First-principles data

formula; symmetry; theory; remark; result
LaNiAsO; P4/nmm; DFT (r2SCAN); -; "cell volume 139.4 Å³; number of formula units Z 2; volume per atom 17.42 Å³"
tetragonal Rb3AuCl2; I4/mmm, tetragonal; r2SCAN+rVV10; -; "conventional cell volume 440.6 Å³; number of atoms in the cell 12; volume per atom 36.72 Å³"
Tb2EuZn11; Immm; PBE+U; -; "volume of the unit cell 521.1 Å³; number of formula units Z 2"
rhombohedral SnSe2; R-3m, rhombohedral; DFT (LDA); doubtful: it relaxed to a cell whose proportions differ from the given one's by over 8%; unit-cell volume (hexagonal axes, 9 atoms) 227.7 Å³
monoclinic MoRh2Cu; C2/m, monoclinic; DFT (r2SCAN); -; "cell volume 1967 Å³; number of formula units Z 36"
rhombohedral Na3U3NpN8; R-3m, rhombohedral; DFT (r2SCAN); -; unit cell volume (hexagonal axes, 45 atoms) 717.3 Å³
SiSn; P63mc; PW91; -; unit-cell volume (4 atoms) 113.3 Å³
face-centered cubic Y; -; TPSS; -; "unit cell volume 127.4 Å³; number of atoms in the cell 4"
orthorhombic Ba2SmInSe5; Cmc2_1, orthorhombic; rVV10; -; "unit cell volume (Z = 4) 1122 Å³; volume per atom 31.16 Å³"
rhombohedral BaSc2ZrO6; R32, rhombohedral; DFT-PBE; -; "volume of the conventional unit cell (hexagonal axes) 409.0 Å³; number of formula units Z 3; volume per atom 13.63 Å³"
triclinic Si5Ge3; P1, triclinic; PET-OMat-S (machine-learned potential); -; "cell volume 156.4 Å³; number of formula units Z 1"
TiCo6Al5; Cmmm; DFT (r2SCAN); -; "cell volume 276.4 Å³; number of formula units Z 2"
orthorhombic SnSSe; Pmc2_1, orthorhombic; rev-vdW-DF2; -; "unit cell volume 296.5 Å³; number of formula units Z 4"
tetragonal LaRu2Ge2; I4/mmm, tetragonal; PET-OMAD-S (machine-learned potential); -; conventional cell volume (10 atoms) 183.3 Å³
NaCl-type SnSe; -; DFT-PBEsol; -; "unit cell volume 209.8 Å³; number of atoms in the cell 8; volume per atom 26.22 Å³"
rhombohedral InScSeTe2; R3m, rhombohedral; DFT (LDA); -; unit-cell volume (hexagonal axes, 15 atoms) 408.8 Å³